{"formula": "AlSrBa2O", "sg": "#123", "xc": "SevenNet-l3i5 (machine-learned potential)", "volume of the conventional unit cell [Å³]": 160.0, "number of atoms in the cell": 5, "volume per atom [Å³]": 32.00}
{"formula": "TmCuMo2O8", "sg": "P2/c", "xc": "r²SCAN", "volume of the unit cell (24 atoms) [Å³]": 283.7, "volume per atom [Å³]": 11.82}
{"formula": "ScMoSbO6", "sg": "P21", "xc": "r2SCAN+rVV10", "unit-cell volume (Z = 8) [Å³]": 826.6, "volume per atom [Å³]": 11.48}
{"formula": "aluminum tantalate", "sg": "#13", "xc": "MACE-MPA-0 (machine-learned potential)", "conventional cell volume [Å³]": 124.2, "number of atoms in the cell": 12, "volume per atom [Å³]": 10.35}
{"formula": "W3BaO9", "sg": "#51", "xc": "r2SCAN+U", "unit-cell volume [Å³]": 366.1, "number of formula units Z": 2}
{"formula": "Cu3Ni2Pt", "sg": "#38", "xc": "PET-OMat-S (machine-learned potential)", "unit cell volume [Å³]": 146.1, "number of formula units Z": 2, "volume per atom [Å³]": 12.18}
{"formula": "Al4InAsPSb3", "sg": "#8", "xc": "HSE", "volume of the unit cell [Å³]": 538.0, "number of atoms in the cell": 20, "volume per atom [Å³]": 26.90}
{"formula": "Ni2MnBr6", "sg": "C2/m", "xc": "r2SCAN+U+rVV10", "conventional cell volume (Z = 2) [Å³]": 446.8}
{"formula": "Pt10InPb", "sg": "Pmmm", "xc": "HSE", "volume of the conventional unit cell (12 atoms) [Å³]": 192.8, "volume per atom [Å³]": 16.07}
{"formula": "CdInLi2", "sg": "#225", "xc": "GGA-PBEsol", "conventional cell volume [Å³]": 285.5, "number of atoms in the cell": 16}
{"formula": "Zn2GaO2N", "sg": "Cmc21", "xc": "r²SCAN", "volume of the conventional unit cell [Å³]": 280.8, "number of formula units Z": 4, "volume per atom [Å³]": 11.70}
{"formula": "TaYB4", "sg": "#55", "xc": "r²SCAN", "cell volume [Å³]": 262.6, "number of atoms in the cell": 24, "volume per atom [Å³]": 10.94}
{"formula": "lithium zinc germanate", "sg": "#31", "xc": "HSE", "volume of the unit cell [Å³]": 172.3, "number of atoms in the cell": 16, "volume per atom [Å³]": 10.77}
{"formula": "Zn3Cd2S2Se3", "sg": "#160", "xc": "PET-OMAD-S (machine-learned potential)", "cell volume V (hexagonal axes) [Å³]": 698.1, "number of formula units Z": 3, "volume per atom [Å³]": 23.27}
{"formula": "WMoO6", "sg": "P4cc", "xc": "CHGNet 0.3.0 (machine-learned potential)", "remark": "doubtful", "unit-cell volume [Å³]": 232.0, "number of atoms in the cell": 16}
{"formula": "Zn3Pd2Mg", "sg": "#191", "xc": "HSE", "unit cell volume (6 atoms) [Å³]": 98.19, "volume per atom [Å³]": 16.37}
{"formula": "GaAlIn2O6", "sg": "#8", "xc": "GGA-PBEsol", "volume of the conventional unit cell [Å³]": 242.3, "number of atoms in the cell": 20}
{"formula": "HfZr2TiO8", "sg": "Cm", "xc": "GGA-PBEsol", "unit cell volume [Å³]": 321.5, "number of atoms in the cell": 24}
{"formula": "AuPdMn2", "sg": "#225", "xc": "DFT-LDA", "remark": "not the ground state", "cell volume V [Å³]": 233.4, "number of formula units Z": 4}
{"formula": "KBiSe2", "sg": "R-3m", "xc": "r2SCAN+rVV10", "volume of the unit cell (hexagonal axes) [Å³]": 359.8, "number of atoms in the cell": 12}
{"formula": "CdAg2AuSc4", "sg": "#166", "xc": "r2SCAN+SOC", "volume of the conventional unit cell (hexagonal axes, 24 atoms) [Å³]": 484.0, "volume per atom [Å³]": 20.17}
{"formula": "barium thiosilicate", "sg": "#40", "xc": "r²SCAN", "unit-cell volume [Å³]": 799.7, "number of formula units Z": 4, "volume per atom [Å³]": 28.56}
{"formula": "V2NbTa5C8", "sg": "#10", "xc": "r²SCAN", "unit-cell volume (16 atoms) [Å³]": 171.1, "volume per atom [Å³]": 10.69}
{"formula": "AlMoNbTi", "sg": "#99", "xc": "HSE", "volume of the conventional unit cell [Å³]": 65.08, "number of formula units Z": 1, "volume per atom [Å³]": 16.27}